Formula & Symmetry & Theory & Result \\
\hline
B2 ScAg & Pm-3m, no. 221 & DFT (LDA) & unit cell volume (2 atoms) 37.24 Å³ \\
KInSe2 & I-42d, no. 122 & DFT-PBEsol & unit cell volume (16 atoms) 507.9 Å³ \\
MoWTi2O8 & Cm & DFT-r2SCAN & unit cell volume 292.8 Å³; number of atoms in the cell 24 \\
BiMoO3 & P-1 & r2SCAN+rVV10 & unit cell volume (Z = 16) 1198 Å³ \\
CeNi12B6 & Cmc2_1, no. 36 & DFT-r2SCAN & unit cell volume (Z = 4) 764.6 Å³ \\
SnSiAs2 & P2/m, no. 10 & DFT-r2SCAN & unit cell volume 907.4 Å³; number of formula units Z 6 \\
ZnCdTi3O8 & R3m, no. 160 & DFT-r2SCAN & unit cell volume (hexagonal axes) 469.7 Å³; number of formula units Z 3; volume per atom 12.04 Å³ \\
TiSi2O6 & C222, no. 21 & DFT-PBE & unit cell volume 286.4 Å³; number of atoms in the cell 18 \\